Computed values

formula & symmetry & system & method & calculated bandgap [eV] \\
\hline
rhombohedral Br3CsGe & - & - & r2SCANh & 2.18 \\
AgCuS4Sb2 & #121 & - & PBEsol & 0.00 \\
MgRh4Y & #216 & - & HSE06 & 0.00 \\
AsCdFSr & #129 & - & HSE06 & 1.63 \\
HgKSbSr & #216 & - & HSE06 & 1.37 \\
P3SbSe9 & #9 & - & HSE06 & 1.83 \\
Al2CLa2Mn2 & #12 & AFM, alternating (010) planes & BEEF-vdW & 0.00 \\
Au5GeZn4 & #123 & - & PBEsol & 0.00 \\
AsCu2S8Sb & #5 & same cell size and shape as Cu2SbPS8 & DD-r2SCANH & 1.81 \\
C14H11FN2O3 & Cc & - & HSE06 & 2.56 \\
(Lu0.75Sc0.25)2Si2O7 & #12 & configurationally random alloy & HSE06 & 6.59 \\
BaBiCl5ILi & #1 & - & DD-r2SCANH & 5.37 \\
Ge2SiTa3Ti3 & #189 & - & HSE06 & 0.00 \\
NaP2S6Sb & #4 & - & HSE06 & 3.04 \\
LiLa2AuO2S2 & P-4m2 & - & DD-RSH-CAM & 2.93 \\
Al2FeMnRh2Ti2 & #115 & - & r²SCAN & 0.00 \\